Calculated properties

orthorhombic sodium beryllate (Na2BeO2) [Ibam, #72], (010)-oriented surface
functional: DFT (r2SCAN)
surface ionization energy: 3.23 eV